Crystal & Symmetry & System & lab value & Method & Remark & Result \\
\hline
CrHf3S8 & R-3m & - & - & r²SCAN+rVV10 & - & E$_{f}$ -1.49 eV/atom \\
intermetallic NdRe$_{2}$(10$\bar{1}$0) & No. 194 & top layer Nd$_{2}$Re, then 2 Re & - & r2SCAN & - & Δz of surface Nd (positive away from the slab center) 0.22 Å; Δz of surface Re (positive away from the slab center) -0.41 Å \\
Sr(HSeO3)2 & P-1 & - & - & r²SCAN+rVV10 & - & intralayer electron effective mass 4.6 m_e; electron density-of-states effective mass 8.8 m_e; conduction band effective density of states N$_{c}$ at 300 K 6.6e+20 per cm³; splitting between the lowest and second-lowest conduction bands 0.00 eV; hole effective mass m$_{h}$* 3.4 m_e; in-plane m$_{h}$* 3.6 m_e \\
Mg2RhPdIn2 & P-4m2 & - & - & r2SCAN & - & net magnetization 0.00 μB/atom \\
potassium sodium cadmium telluride KNaCdTe$_{2}$ & No. 119 & - & - & r²SCAN+rVV10 & - & computed smallest direct gap including spin–orbit coupling (SOC) 1.33 eV \\
Cmcm SnSe(010) on Pm-3m BaSnO3(100) & - & - & - & r²SCAN+rVV10 & - & work of separation (WoS) 1.20 J/m^2; minimum interfacial distance 2.74 Å; interfacial dipole -0.185 eV \\
ThSe$_{2}$(101)/Te(10$\bar{1}$0) stack & - & - & - & r²SCAN+rVV10 with HSE06 band edges & - & hole barrier from ThSe$_{2}$ into Te -1.18 eV; electron barrier from Te into ThSe$_{2}$ -0.54 eV \\
intermetallic V$_{3}$Fe$_{4}$Ga & No. 47 & - & - & PBEsol & - & mass density 8.152 g/cc; mean nearest-neighbor separation 2.432 Å; unit-cell parameter a 2.860 Å; unit-cell parameter b 3.989 Å; c 7.962 Å; average distance from the Fe site to its first coordination shell 2.587 Å \\
ordered CdSe$_{0.2}$S$_{0.8}$ & No. 160 & fluorine substitutional on sulfur ($\mathrm{F_{S}}$), 3a (0, 0, 0.25) & - & r²SCAN+rVV10 with HSE06 band edges & further charges may be stable & transition level (1+/1-) above E$_{v}$ 1.65 eV; transition level (1+/1-) below E$_{c}$ 0.06 eV \\
beta-sodium hydrogen sulfate & - & - & NaHSO4 (triclinic, P-1): refractive index = 1.459 (at 589 nm, single value) & r2SCAN & - & high-frequency relative permittivity 2.18; ionic permittivity 2.54; optical refractive index 1.48; birefringence Δn 0.032; R (below E$_{g}$) 0.037; α$_{el}$ 5.55 Å³ per formula unit \\
strontium indium oxide Sr$_{3}$InO & No. 221 & (100) face, top layer Sr$_{2}$O, then SrIn and, on the other side, top layer SrIn, then Sr$_{2}$O & - & r²SCAN+rVV10 & - & mean specific surface energy 0.73 J/m^2; average isotropic surface stress (positive = tensile) 0.9 N/m \\
SrSc$_{2}$(SeO$_{3}$)$_{4}$ & No. 2 & - & - & r2SCAN & - & conduction-band effective mass at 23° from the a axis 1.8 m_e; electron effective mass along a direction 4° from [1$\bar{1}$1] 2.9 m_e; electron effective mass along a direction 5° from [011] 33 m_e \\